Computed values

Zr4TaFe5 in P4/mmm / r2SCAN meta-GGA / logarithmic volume derivative of the magnetic moment: 2.42 / bulk modulus: 147 GPa
Ga2AlAsSe3 in Cm / MS2 / electron effective mass m*: 0.13 m_0
P-4m2 Ga2AsP(100) [zincblende (110)] on F-43m YNiBi(110) / r2SCAN+rVV10 / work of interfacial separation: 1.44 J m⁻² / minimum distance across the interface d_min: 2.27 Å / interface dipole Δ: 1.02 eV
orthorhombic manganese iron boride MnFeB2 in Pmn21 / GGA-PBEsol / calculated density: 6.96 g cm⁻³ / energy relative to the most stable decomposition products: -4 meV atom⁻¹ / DOS at the Fermi level: 0.54 per eV per atom
monoclinic cesium actinium plutonium oxide Cs2AcPu3O12 in C2/m / r2SCAN+U / ⟨q_Bader⟩(Cs): 0.90 e / ⟨q_Bader⟩(Ac): 2.36 e / ⟨q_Bader⟩(Pu): 2.72 e / ⟨q_Bader⟩(O): -1.03 e
tetragonal magnesium cadmium zinc selenide Mg2CdZnSe4 in I-42m, cobalt-on-magnesium substitution (Co_{Mg}) / r2SCAN+rVV10 with HSE06 band edges / ε(1+/0) − E_v: 0.24 eV / E_c − ε(1+/0): 2.47 eV / ε(0/1−) − E_v: 2.69 eV / E_c − ε(0/1−): 0.03 eV
cubic mercury zinc sulfide HgZn3S4 in P-43m / DD-r2SCANH with spin-orbit coupling / difference between the lowest direct and fundamental band gaps (E_dir − E_g) in DD-r2SCANH: 0.00 eV
monoclinic cesium thallium indium iodide Cs3TlIn2I6 in C2/m / r2SCAN+rVV10 / thallium electric field gradient (V_zz): 2.45 ×10²¹ V/m² / asymmetry parameter η of the Tl EFG tensor: 0.02 / indium electric field gradient (V_zz): 0.89 ×10²¹ V/m² / asymmetry parameter η of the In EFG tensor: 0.01 / magnitude of e²qQ/h at the In site: 16.6 MHz / maximum indium nuclear quadrupole resonance (NQR) frequency: 2.76 MHz
tetragonal MnRh6Sn intermetallic in P4/mmm / r2SCAN meta-GGA / logarithmic volume derivative of the magnetic moment: 0.83 / bulk modulus: 222 GPa
orthorhombic Ca2Au3Ga2 intermetallic in Cmcm / r2SCAN meta-GGA / formation energy: -0.71 eV per atom
orthorhombic cesium samarium silver telluride CsSm2Ag3Te5 in Cmcm / r2SCAN+rVV10 / energy spacing of the two uppermost valence bands: 0.08 eV
trigonal cesium potassium cadmium sulfide CsKCdS2 in P3m1 / RS-DDH / calculated direct gap E_g,dir: 2.176 eV